At the HSE06+D3 level, Al2SeS2 in R3m shows a net magnetic moment of 0.00 μB per formula unit.
According to r2SCAN+rVV10, EuGdLiTe3 in C2/m, no. 12 has a net magnetic moment of 0.00 μB per formula unit.
At the DFT-r2SCAN level, L12 LaPd3 shows a magnetic moment of 0.00 μB per formula unit.
According to r2SCAN+D4, Al2CTi2 in P-3m1, no. 164 has a total spin moment per formula unit of 0.00 μB.